First-principles data

1. tetragonal Ni8Ge (space group I4/mmm, #139): r²SCAN+rVV10 net magnetic moment 4.08 μB per formula unit